DFT results

According to PET-OMat-S (machine-learned potential), Nb₃IrNi₂ (P4/mmm, no. 123) has a unit-cell volume (6 atoms) of 90.32 Å³. At the r2SCAN+rVV10 level, HgSb₂ (Cmcm, no. 63) shows a unit-cell volume of 342.7 Å³, a number of formula units Z of 4 and a volume per atom of 28.56 Å³. At the EAM (force field) level, ordered TaW₁.₅Mo₀.₅ (Cmm2, no. 35) shows a unit-cell volume (12 atoms) of 197.5 Å³. According to GGA-PBEsol, In₄BN₂Sb₃ (R3m, no. 160) has a unit-cell volume (hexagonal axes, 30 atoms) of 654.2 Å³. At the PET-MAD-S 1.6 (machine-learned potential) level, W₂Al (I4/mcm, no. 140) shows a unit-cell volume of 183.2 Å³, a number of atoms in the cell of 12 and a volume per atom of 15.27 Å³. At the r²SCAN level, Sr2MgPBi (P4/mmm) shows a unit-cell volume (Z = 1) of 164.0 Å³. At the PBE+D3(BJ) level, MoSeTe (P6₃mc, no. 186) shows a unit-cell volume (Z = 2) of 130.2 Å³. According to HSE, Ta₃O₆N (Cm, no. 8) has a unit-cell volume of 825.6 Å³, a number of atoms in the cell of 60 and a volume per atom of 13.76 Å³. According to GGA-PBEsol, AgSc4AlSe8 (P-42m) has a unit-cell volume of 384.9 Å³ and a number of atoms in the cell of 14. At the r²SCAN level, Th₃Mo₂Os₅ (P6̄m2, no. 187) shows a unit-cell volume of 576.0 Å³ and a number of atoms in the cell of 30. According to r²SCAN, Fe7Ge3 (C2/m) has a unit-cell volume of 250.8 Å³ and a number of atoms in the cell of 20. At the r²SCAN level, Ag₄Zn (I4/m, no. 87) shows a unit-cell volume (10 atoms) of 166.5 Å³. At the r2SCAN+rVV10 level, Li₂TcF₆ (P4₂/mnm, no. 136) shows a unit-cell volume of 192.8 Å³, a number of formula units Z of 2 and a volume per atom of 10.71 Å³. According to GGA-PBE, AgNiO₂ (P6₃/mmc, no. 194) has a unit-cell volume (16 atoms) of 187.2 Å³. At the PBE+D3(BJ) level, Al₂In₂PAs₂Sb (Pmm2, no. 25) shows a unit-cell volume of 210.8 Å³ and a number of formula units Z of 1. At the PET-OMAD-S (machine-learned potential) level, Pt7ZnCu (P312) shows a unit-cell volume (Z = 1) of 130.1 Å³ and a volume per atom of 14.45 Å³.